Simulation summary

Zr3CdO (Cmcm) was studied in r²SCAN, where its volume of the conventional unit cell equals 364.0 Å³, its number of atoms in the cell equals 20 and its volume per atom equals 18.20 Å³.

Within PET-OMAD-S (machine-learned potential), BaSr (Pm-3m) is found to have a volume of the conventional unit cell of 110.6 Å³, a number of formula units Z of 1 and a volume per atom of 55.31 Å³.

Within r2SCAN+rVV10, ILa5Te4 (R-3m, No. 166) is found to have a volume of the conventional unit cell (hexagonal axes) of 1011 Å³, a number of formula units Z of 3 and a volume per atom of 33.69 Å³.

Within OFR2, CrMo3Nb2 (R-3m, No. 166) is found to have a volume of the conventional unit cell (hexagonal axes, 18 atoms) of 288.5 Å³.

Within PBEsol, CoPdTi4 (P4/mmm, No. 123) is found to have a volume of the conventional unit cell of 87.82 Å³ and a number of atoms in the cell of 6.

Within HSE06, Al2As5Ga2In (I-4m2, No. 119) is found to have a volume of the conventional unit cell of 479.7 Å³ and a number of atoms in the cell of 20.

AsBaBrMg (P4/nmm, No. 129) was studied in PBEsol, where its volume of the conventional unit cell equals 226.4 Å³, its number of formula units Z equals 2 and its volume per atom equals 28.30 Å³.

Bi4Ti5 (I4/m, No. 87) was studied in r²SCAN, where its volume of the conventional unit cell equals 431.3 Å³ and its number of formula units Z equals 2.

Within r2SCAN+rVV10, C11H9CuIN3O (P-1, No. 2) is found to have a volume of the conventional unit cell (52 atoms) of 607.9 Å³.

Within r²SCAN, MgPdPtSn (Pmmm, No. 47) is found to have a volume of the conventional unit cell of 67.28 Å³, a number of atoms in the cell of 4 and a volume per atom of 16.82 Å³.

Within r²SCAN, CaNi2Y (Amm2, No. 38) is found to have a volume of the conventional unit cell (Z = 2) of 166.7 Å³ and a volume per atom of 20.84 Å³.

Ba2IrO8RhSr2 (Amm2, No. 38) was studied in r2SCAN+rVV10 (remark: doubtful), where its volume of the conventional unit cell (28 atoms) equals 405.5 Å³.

BiK2Mg2Sb (P4mm, No. 99) was studied in vdW-DF, where its volume of the conventional unit cell (Z = 1) equals 206.9 Å³.

Rb2TcF6 (P-3m1) was studied in r²SCAN, where its volume of the conventional unit cell (9 atoms) equals 147.4 Å³.

Mo3Nb (Cmmm, No. 65) was studied in r²SCAN, where its volume of the conventional unit cell (8 atoms) equals 129.4 Å³.

BiGeI (R-3m, No. 166) was studied in rev-vdW-DF2, where its volume of the conventional unit cell (hexagonal axes, Z = 6) equals 698.0 Å³ and its volume per atom equals 38.78 Å³.

CdSiN2 (I-42d) was studied in r²SCAN, where its volume of the conventional unit cell equals 188.2 Å³ and its number of formula units Z equals 4.

Within LDA, LaSe4Y3 (Pm-3m, No. 221) is found to have a volume of the conventional unit cell (Z = 1) of 189.5 Å³.

Within PW91, Ag3Cl4Li (Pm-3m, No. 221) is found to have a volume of the conventional unit cell of 170.0 Å³, a number of atoms in the cell of 8 and a volume per atom of 21.25 Å³.

Within PBEsol, Ba3O8SrV2 (Amm2, No. 38) is found to have a volume of the conventional unit cell of 393.5 Å³ and a number of formula units Z of 2.

Within PET-OMAD-S (machine-learned potential), AlAu2Y (Fm-3m, No. 225) is found to have a volume of the conventional unit cell of 305.4 Å³ and a number of atoms in the cell of 16.

SrIrO4 (Cmc21) was studied in r²SCAN, where its volume of the conventional unit cell equals 317.8 Å³ and its number of formula units Z equals 4.

Within r²SCAN, Ba3CaO9Sb2 (P-3m1, No. 164) is found to have a volume of the conventional unit cell of 219.0 Å³ and a number of atoms in the cell of 15.

Within PBEsol, As2C2Zr3 (R-3m, No. 166) is found to have a volume of the conventional unit cell (hexagonal axes) of 323.0 Å³ and a number of atoms in the cell of 21.